Within r²SCAN, Hf4Pt9Rh3 (No. 221) is found to have a unit-cell volume of 504.6 Å³, a number of formula units Z of 2 and a volume per atom of 15.77 Å³. Within r²SCAN, chalcopyrite copper gallium ditelluride is found to have a unit-cell volume (16 atoms) of 437.3 Å³ and a volume per atom of 27.33 Å³. Cu2Sn2Te3 (No. 14) was studied in rev-vdW-DF2, where its unit-cell volume (14 atoms) equals 357.0 Å³. Cu2V3 (No. 139) was studied in r²SCAN, where its unit-cell volume (10 atoms) equals 127.8 Å³.